Simulation summary

1. trigonal CdHgSTe (#156): PET-MAD-S 1.6 (machine-learned potential) compression modulus 46 GPa
2. CaMgSi (Pnma): DFT-r2SCAN ΔHf -0.50 eV/atom
3. cubic HgCd3Te4 (#215), temperature: 300, mass of: Hg, mass: 112.4: Boltzmann equation in r2SCAN+rVV10, with Hg's mass set to 112.4 directionally averaged κL at 300 K from the r2SCAN phonon BTE with one element's mass altered 1.77 W m-1 K-1, phonon thermal conductivity κph in the highest-κ direction at 300 K, from the Boltzmann equation with r2SCAN and a modified mass for one element 1.77 W m-1 K-1, lowest directional κL at 300 K (r2SCAN, phonon BTE, mass of one element altered) 1.77 W m-1 K-1, lattice thermal conductivity anisotropy κ_max/κ_min at 300 K with one element's mass changed (BTE, r2SCAN) 1.00, mean phonon thermal conductivity of the isotopically pure crystal at 300 K from the Boltzmann transport equation in r2SCAN, with the mass of one element altered 1.77 W m-1 K-1, average phonon linewidth-to-frequency ratio at 300 K from the r2SCAN Boltzmann transport equation with the mass of one element modified 4.40 %
4. La3NbO4Se2F2 (Pnma): DFT-r2SCAN ΔHf -3.40 eV/atom
5. tetragonal Lu2Pd2In (#127): DFT-r2SCAN In 5s PDOS per atom integrated over occupied states 1.1, occupied In 5s band center relative to the Fermi level -5.77 eV, In 5p PDOS per atom integrated over occupied states 2.3, occupied In 5p band center relative to the Fermi level -2.42 eV
6. orthorhombic Ir4AgCu (#38), uniaxial [010] strain of +2.4%: DFT-r2SCAN V/N 14.5 Å^3/atom
7. Mg5Rh3 (I4/mmm): DFT-r2SCAN V/N 15.9 Å^3/atom
8. triclinic Ba4Si2Te5Se3 (#1): r2SCAN+rVV10 Pugh ratio (K/G) 2.01, speed of longitudinal sound waves 3.08 km/s, transverse acoustic velocity 1.68 km/s, average acoustic velocity 1.88 km/s, Debye temperature (ΘD) 172 K, lower limit of lattice thermal conductivity 0.34 W m-1 K-1